Calculated properties

r2SCAN+rVV10 predicts that K6NbP4 [P63mc] has an energy above hull of 38 meV/atom, a cohesive energy of 2.99 eV/atom, a states at Fermi level of 0.90 per eV per atom, an unenhanced Sommerfeld coefficient of 23.4 mJ/(mol K²) and a density of 2.13 g/cm³.